Simulation summary

vertical LaOI/InSe heterostructure of monolayers; HSE06 with r2SCAN's spin-orbit shift; calculated band gap of the bottom layer 2.39 eV; calculated band gap of the top layer 4.50 eV
SnS2 on phosphorene; HSE06 with r2SCAN's spin-orbit shift (remark: unreliable, as it has next to no gap); calculated band gap of the bottom layer 1.55 eV; calculated band gap of the top layer 2.46 eV
MoS2 on PtTe2; HSE06 with r2SCAN's spin-orbit shift; calculated band gap of the bottom layer 0.646 eV; calculated band gap of the top layer 2.07 eV
vertical GaGeTe/phosphorene heterostructure of monolayers; HSE06 with r2SCAN's spin-orbit shift; calculated band gap of the bottom layer 1.55 eV; calculated band gap of the top layer 1.58 eV
PtO2 on GaGeTe; HSE06 with r2SCAN's spin-orbit shift; calculated band gap of the bottom layer 1.58 eV; calculated band gap of the top layer 3.43 eV
vertical PtSeTe/GaS heterostructure of monolayers; HSE06 with r2SCAN's spin-orbit shift; calculated band gap of the bottom layer 3.30 eV; calculated band gap of the top layer 1.13 eV
vertical BN/phosphorene heterostructure of monolayers; HSE06 with r2SCAN's spin-orbit shift; calculated band gap of the bottom layer 1.55 eV; calculated band gap of the top layer 5.65 eV
vertical PtSeTe/MoTeS heterostructure of monolayers; HSE06 with r2SCAN's spin-orbit shift (remark: unreliable, as it has next to no gap); calculated band gap of the bottom layer 1.490 eV; calculated band gap of the top layer 1.131 eV
vertical HfSeS/MoSe2 heterostructure of monolayers; HSE06 with r2SCAN's spin-orbit shift; calculated band gap of the bottom layer 1.79 eV; calculated band gap of the top layer 1.41 eV
vertical WSSe/WTeSe heterostructure of monolayers; HSE06 with r2SCAN's spin-orbit shift; calculated band gap of the bottom layer 1.49 eV; calculated band gap of the top layer 1.90 eV
vertical WTeSe/WSi2N4 heterostructure of monolayers; HSE06 with r2SCAN's spin-orbit shift; calculated band gap of the bottom layer 2.730 eV; calculated band gap of the top layer 1.493 eV
vertical ZrSe2/Sb2Te3 heterostructure of monolayers; HSE06 with r2SCAN's spin-orbit shift; calculated band gap of the bottom layer 0.718 eV; calculated band gap of the top layer 1.08 eV
vertical PdS2/ZrS2 heterostructure of monolayers; HSE06 with r2SCAN's spin-orbit shift; calculated band gap of the bottom layer 1.98 eV; calculated band gap of the top layer 2.21 eV
vertical MoTeSe/ZrSSe heterostructure of monolayers; HSE06 with r2SCAN's spin-orbit shift; calculated band gap of the bottom layer 1.38 eV; calculated band gap of the top layer 1.59 eV
WTe2 on MoTe2; HSE06 with r2SCAN's spin-orbit shift; calculated band gap of the bottom layer 1.37 eV; calculated band gap of the top layer 1.14 eV
vertical W0.75Mo0.25Se2/WSe2 heterostructure of monolayers; HSE06 with r2SCAN's spin-orbit shift; calculated band gap of the bottom layer 1.72 eV; calculated band gap of the top layer 1.74 eV
vertical MoSi2N4/MoTe2 heterostructure of monolayers; HSE06 with r2SCAN's spin-orbit shift; calculated band gap of the bottom layer 1.37 eV; calculated band gap of the top layer 2.40 eV
vertical CH/ZrSSe heterostructure of monolayers; HSE06 with r2SCAN's spin-orbit shift (remark: unreliable, as it has next to no gap); calculated band gap of the bottom layer 1.38 eV; calculated band gap of the top layer 4.32 eV
vertical W0.25Mo0.75Te2/MoTe2 heterostructure of monolayers; HSE06 with r2SCAN's spin-orbit shift; calculated band gap of the bottom layer 1.37 eV; calculated band gap of the top layer 1.33 eV